With DD-RSH-CAM, we obtain for In on Cd's site in Ag2CdO4 (I41/a) (remark: further charges may be stable) a (+/0) level relative to the valence band maximum of 2.19 eV and a (+/0) level's depth below the conduction band minimum of 0.39 eV.

With DFT (r2SCAN), we obtain for Y5Ga2Sn2 (Cmce) a tin 5s occupation number per atom of 1.4, a DOS-weighted average of E − EF over occupied Sn 5s states of -7.11 eV, a tin 5p occupation number per atom of 3.1 and a DOS-weighted average of E − EF over occupied Sn 5p states of -1.67 eV.

Calculations on Sc4ZnIn3 (P4/mmm) with DFT (r2SCAN) yield a ρλ along the worst axis of 70.7 ×10⁻¹⁶ Ω m².

With DFT-PBEsol, we obtain for V6CoSe2 (P-62m) a lowest ω_opt(Γ) (< 0 if imaginary) of -72.40 1/cm.

With hybrid DFT (HSE06), we obtain for C8H2ClIN2S2Se2 (Pc) a calculated min. direct gap of 2.37 eV, a calculated band-gap energy (incl. SOC) of 2.02 eV and a calculated minimum vertical band gap in the presence of SOC of 2.37 eV.

Calculations on SrGeO3 (P-1) with DFT (r2SCAN) yield a total (electronic + ionic) dielectric constant of 9. Experimentally, SrGeO3 (perovskite, Pm-3m) has a static permittivity of 100 (approximate, powdered compact, capacitance at 100 kHz, decompressed high-pressure phase, far-IR reflectivity and capacitance).

With DFT (r2SCAN), we obtain for VNi2P3 (Pmc2_1) an average interband ε₂ between 800 and 2500 nm of 34.

Calculations on FeS (Cmme) with r2SCAN+rVV10 yield a mh* (DOS) of 3.4 m_0, an effective density of states in the valence band at 300 K of 1.5e+20 per cm³ and a valence-band separation Ev1 − Ev2 within the VBM spin channel of 0.52 eV.

With r2SCAN + SOC, we obtain for Rb2WSe4 (Pnma) a spin splitting of the valence band of 0.00 meV, a valence-band spin-splitting strength αv of 0.00 eV Å, a spin splitting ΔCB of 0.00 meV and a k-linear conduction-band spin-splitting coefficient of 0.00 eV Å.

With DFT (r2SCAN), we obtain for the (201) orthorhombic GdMnO3 surface (remark: may be polar) a surface energy of 1.3 J/m².

With DFT (r2SCAN), we obtain for MgZr5Al3 (P6_3/mcm) a Drude plasma frequency of 3.07 eV, a root-mean-square Fermi velocity of 3.04 ×10⁵ m/s, a bulk resistivity × electron mean free path of 16.8 ×10⁻¹⁶ Ω m², a lowest Drude plasma frequency of 2.14 eV, a maximum plasma energy ħω_p of 4.36 eV and a ρλ product along the best axis of 8.55 ×10⁻¹⁶ Ω m².

With r2SCAN+rVV10 with HSE06 band edges, we obtain for K2SnCl6 (100) with a Ca2ZnN2 (001) overlayer a VBO (film − the substrate) of 3.07 eV and a CBO (film − the substrate) of 0.97 eV.